Calculated properties

rVV10 predicts that a nanosheet of Cd2SnBr6 [C2/m, No. 12] (1 layer) has a surface electron affinity of 4.10 eV.

r²SCAN+D3(BJ)-ATM predicts that the (11-20) surface of CdTiTeO6 [P312] (10.3 Å film) has a surface electron affinity of 5.33 eV.

r²SCAN predicts that cubic Sr2MgWO6(100) surface (MgWO4-terminated, with Sr2O2 beneath, from the bulk band edges) has a surface electron affinity of 2.91 eV.

HSE predicts that K2Co(CO3)2·4H2O(10-1) surface [P21/c, No. 14] (terminated by 2 H, with a half layer of O4H4, O and KC beneath, from the bulk band edges) has a surface electron affinity of 0.79 eV.

r²SCAN+rVV10 predicts that ZnSnSbP(010) surface [Cc, No. 9] (SnSb-terminated, with P beneath, from the bulk band edges) has a surface electron affinity of 4.23 eV.

r²SCAN predicts that the (100) surface of BaCu2S2 [Pnma] (ending in Ba over S, from the bulk band edges) has a surface electron affinity of 1.49 eV.

HSE gives the (01-1) surface of In4Sn3O12 [P1] (ending in 2 O over O, O and O, from the bulk band edges) a surface electron affinity of 5.30 eV.

HSE predicts that CsVS3(100) surface [P-1, No. 2] (10.3 Å film) (remark: doubtful: this k-mesh is coarse for a metal) has a surface electron affinity of 4.39 eV.

r²SCAN predicts that the (100) surface of KOH [P21/c] (ending in H over O, from the bulk band edges) has a surface electron affinity of -0.64 eV.

r²SCAN gives WVO4(110) surface [I41md, No. 109] (4.7 Å film) a surface electron affinity of 5.07 eV.

r²SCAN+rVV10 gives C14H16CuN6S2(010) surface [Cmc21, No. 36] (N-terminated, with 2 H beneath, from the bulk band edges) a surface electron affinity of 4.40 eV.

HSE predicts that Sr2P2S6(011) surface [P21/c, No. 14] (SrS-terminated, with 2 S beneath, from the bulk band edges) has a surface electron affinity of 1.89 eV.

HSE gives barite-type BaBeF4(210) surface (F-terminated, with F and BaBeF beneath, from the bulk band edges) a surface electron affinity of 0.54 eV.

GGA-PBEsol gives Ag2GeTe3(010) surface [Cc, No. 9] (6.7 Å film) a surface electron affinity of 4.98 eV.

r²SCAN gives Eu2W3O12(001) surface [C2/c, No. 15] (O-terminated, with WO beneath, from the bulk band edges) a surface electron affinity of 6.98 eV.

r²SCAN+rVV10 predicts that ordered Mg0.5Cd0.5Te(010) surface [Pmc21, No. 26] (CdTe-terminated, with MgTe beneath, from the bulk band edges) has a surface electron affinity of 3.89 eV.

HSE predicts that the (10-11) face of high quartz (SiO2) (O-terminated, with Si beneath, from the bulk band edges) has a surface electron affinity of 1.51 eV. Measurements on SiO2 (amorphous) find a surface electron affinity of 0.9 eV (298 K).

HSE gives the (110) surface of CuRhSiS4 [Imma] (ending in half a plane of Cu over 2 S, from the bulk band edges) a surface electron affinity of 4.26 eV.

HISS predicts that CdZn2S2Te(11-20) surface [P3m1, No. 156] (8.1 Å film) has a surface electron affinity of 3.50 eV.

r²SCAN+rVV10 predicts that C18H6Ca3O12(0001) surface [R-3, No. 148] (Ca-terminated, with 3 O beneath, from the bulk band edges) has a surface electron affinity of 4.18 eV.

r²SCAN gives the (101) surface of BaMg2O3 [Immm] (ending in half a plane of Ba over O, from the bulk band edges) a surface electron affinity of -0.46 eV.

HSE gives AgCoPtO4(001) surface [Imma, No. 74] (terminated by a half layer of Ag, with 2 O beneath, from the bulk band edges) a surface electron affinity of 4.07 eV.

HSE gives the (110) surface of La3SbO7 [Cmcm] (ending in half a plane of O over O, from the bulk band edges) a surface electron affinity of 1.72 eV.

r²SCAN+rVV10 predicts that LiVSe2(11-20) surface [R3m, No. 160] (16.8 Å film) has a surface electron affinity of 4.36 eV.